Computed values

- Ir-Cu compound IrCu (P6̄m2, no. 187): r²SCAN incompressibility 258 GPa